We ran PET-OMat-S (machine-learned potential) on PtPd3Fe4 (I4/mmm) and found that its shear modulus (Hill average) is 121.4 GPa, its Young's modulus (Hill average) is 256.8 GPa, its elastic constant C11 is 210.3 GPa, its elastic constant C12 is 62.01 GPa, its elastic constant C13 is 39.59 GPa and its elastic constant C33 is 175.9 GPa. We ran r²SCAN on BaPt3Cu2 (P6/mmm) and found that its plasma energy (a) is 3.6 eV and its plasma energy (c) is 3.5 eV. When the (210) surface plane of gamma-Li3PO4 (Li termination above O and Li) is calculated with r²SCAN, the outer atoms move out from slab middle (Li) is -0.15 Å. We ran r²SCAN on type-I clathrate Sn (Pm-3n) and found that its mean Bader basin volume (Sn) is 35.7 Å³. We ran r2SCAN+U on MoO2F (I4/m) (temperature: 300) and found that its share of the heat-carrying phonons' scattering that is by four-phonon collisions at 300 K by the Boltzmann equation in r2SCAN+U is 14.5 % and its free path beyond which half of the heat is carried at 300 K by the Boltzmann equation in r2SCAN+U is 24.9 nm. We ran r2SCAN+rVV10 on SrLa2Te4 (I-42d) (T/K = 300) and found that its lattice thermal conductivity (a) is 1.3 W/(m K), its lattice thermal conductivity (b) is 1.3 W/(m K) and its lattice thermal conductivity (c) is 1.4 W/(m K). We ran r2SCAN + SOC on electrons as charge carriers in CdSnSbP (Cc) (remark: The undoped crystal's own electrons and holes change the coefficient by 10 μV/K or more up to 10¹⁸ per cm³ at 600 K and up to 10¹⁸ at 900 K, and the second set's often at heavier doping and lower temperature too. Those values hang on the gap, and on giving electrons and holes the same relaxation time. r2SCAN usually makes a gap too narrow. HSE06 gives these bands a gap of 0.56 eV) and found that its highest power factor over relaxation time (300 K) is 1.2 ×10¹⁰ W/(m K² s), its highest power factor over relaxation time (600 K) is 9.3 ×10¹⁰ W/(m K² s) and its highest power factor over relaxation time (900 K) is 29 ×10¹⁰ W/(m K² s). We ran PET-OMat-S (machine-learned potential) on In4NAs3 (R3m) (remark: without LO-TO splitting) and found that its highest zone-center phonon is 465 cm⁻¹. When Sc5CS4 (I4/m) is calculated with r²SCAN, the mean Bader charge (Sc) is 1.68 e, the mean Bader charge (C) is -2.27 e and the mean Bader charge (S) is -1.53 e. When CaSn3 (Pm-3m) is calculated with PBEsol + SOC, the superconducting gap is 0.042 meV, the London penetration depth is 50 nm, the coherence length is 3100 nm, the Sommerfeld coefficient with phonon enhancement is 3.8 mJ/(K² mol of formula units), the states of both spins at Fermi level is 0.28 per eV per atom and the plasma energy is 4.8 eV. When a P–vacancy defect pair (P_Si–V_O) in low quartz (SiO2) is calculated with HSE06, the binding energy (positive if they attract) (Fermi level at mid-gap) is 0.53 eV and the binding energy (positive if they attract) (between neutral defects) is 1.41 eV. When Sc2PdGa2 (C2/m) is calculated with r²SCAN, the interband ε2 (0.5 eV) is 67, the interband ε2 (0.75 eV) is 54, the interband ε2 (1 eV) is 40, the interband ε2 (1.25 eV) is 30, the interband ε2 (1.5 eV) is 21 and the interband ε2 (2 eV) is 13. We ran r²SCAN on the (101) surface plane of CaCr2P2 (I4/mmm) (P termination above Cr) and found that its tensile surface stress averaged over directions is 0.4 N/m. When the hexagonal TiB2 (10-12)/anti-ThCr2Si2-type La2BiO2 (103) interface is calculated with r2SCAN+rVV10, the work of separation is 2.05 J/m², the shortest distance across is 1.93 Å and the contact potential is -0.16 eV. We ran r²SCAN on the (010) surface plane of ZrTi2Ni (Cmcm) (spin-restricted) and found that its surface energy is 2.20 J/m². When GeV3O9 (Cc) is calculated with r2SCAN+U, the elastic constant (C46) is 1.4 GPa. When Mg2In3Sn4 (C2/m) is calculated with r²SCAN, the nearest neighbours (Mg–Sn) is 2.89 Å and the nearest neighbours (In–Sn) is 3.09 Å. When RbRhTe2 (R3m) is calculated with PBEsol, the bulk modulus is 45 GPa. We ran r²SCAN on GeP3 (R-3m) and found that its superconducting gap is 0.035 meV, its London penetration depth is 54 nm, its coherence length is 3500 nm, its Sommerfeld coefficient with phonon enhancement is 2.6 mJ/(K² mol of formula units), its states of both spins at Fermi level is 0.20 per eV per atom and its plasma energy is 4.3 eV. We ran r2SCAN+rVV10 on Pt2BiTe (P-3m1) and found that its states at the Fermi level is 0.47 per eV per atom. We ran PET-OMAD-S+D3(BJ) (machine-learned potential) on SiTe (Cmc2_1) ((010) biaxial strain, ε = -1%) (remark: doubtful: it relaxed to a cell whose proportions differ from the given one's by over 8%) and found that its lowest optical phonon at the zone centre (negative if imaginary) is 64.05 cm⁻¹. We ran r²SCAN on the (100) surface of SrTe3O8 (P42/m) (ending in half a plane of O over O and 2 O, from the bulk band edges) and found that its surface electron affinity is 4.68 eV. We ran HISS+SOC on AtBr2F (Cmc2_1) and found that its electron effective mass is 1.17 electron masses. We ran r²SCAN on Ru2AlP (Cmcm) and found that its plasma frequency is 3.67 eV, its rms Fermi velocity is 5.24 ×10⁵ m/s, its resistivity times mean free path is 20.5 ×10⁻¹⁶ Ω m², its lowest plasma frequency is 3.42 eV, its highest plasma frequency is 4.07 eV and its resistivity times mean free path along best axis is 17.7 ×10⁻¹⁶ Ω m².